First-principles data

formula	symmetry	case	method	result
Ba<sub>2</sub>MgAs<sub>2</sub>	Cmc2<sub>1</sub>	-	PET-OMat-S (machine-learned potential)	lowest zone-centre optic mode frequency (negative when imaginary) 54.97 cm^-1
AuGaTe<sub>2</sub>	P1	+1% biaxial strain in the (001) plane, other dimensions held	r²SCAN+D3(BJ)	lowest zone-centre optic mode frequency (negative when imaginary) 27.63 cm^-1
RbKCdTe	F-43m	-	r²SCAN	lowest zone-centre optic mode frequency (negative when imaginary) 41.56 cm^-1
GaPOS3	P1	+2.4% uniaxial strain along [001], other dimensions held	GGA-PBEsol	lowest zone-centre optic mode frequency (negative when imaginary) 83.81 cm^-1; direction-averaged optical dielectric constant 4.899; long-wavelength index of refraction (isotropic average) 2.213
KSbF<sub>6</sub>	R-3	-	SevenNet-0 (machine-learned potential)	lowest zone-centre optic mode frequency (negative when imaginary) 34.82 cm^-1
SrRu<sub>2</sub>O<sub>6</sub>	P-31m	-1.6% biaxial strain in the (10-10) plane	r²SCAN	lowest zone-centre optic mode frequency (negative when imaginary) 99.55 cm^-1
K<sub>4</sub>CdP<sub>2</sub>	R-3m	-	r²SCAN	lowest zone-centre optic mode frequency (negative when imaginary) 51.38 cm^-1; direction-averaged lattice contribution to the thermal conductivity at 300 K 1.343 W/m-K; phonon thermal conductivity perpendicular to the c-axis at 300 K 1.371 W/m-K; c-axis lattice thermal conductivity at 300 K 1.289 W/m-K; isotropic average of the lattice thermal conductivity tensor at 300 K in the absence of isotopic disorder 1.349 W/m-K
NaMg<sub>4</sub>Sb<sub>3</sub>	R-3m	-	PET-MAD-S 1.6+D3(BJ) (machine-learned potential)	lowest zone-centre optic mode frequency (negative when imaginary) 57.69 cm^-1; direction-averaged lattice contribution to the thermal conductivity at 300 K 2.485 W/m-K; phonon thermal conductivity perpendicular to the c-axis at 300 K 3.125 W/m-K; c-axis lattice thermal conductivity at 300 K 1.204 W/m-K; isotropic average of the lattice thermal conductivity tensor at 300 K in the absence of isotopic disorder 2.499 W/m-K